rhombohedral K₃FeF₆ (R3̄) was studied in r²SCAN+U, where its cell volume (hexagonal axes) equals 498.0 Å³ and its number of formula units Z equals 3.

Within PET-OMat-S (machine-learned potential), cubic Y₄Sb₂Te₃ (P4̄3m) is found to have a cell volume of 370.3 Å³ and a number of formula units Z of 1.

monoclinic SiF₄ (tetrafluorosilane) (C2/c) was studied in DFT (LDA), where its cell volume (Z = 4) equals 214.7 Å³ and its volume per atom equals 10.74 Å³.

Within HISS+SOC, tetragonal La₂HfO₂ (I4/mmm) is found to have a cell volume of 261.5 Å³ and a number of atoms in the cell of 10.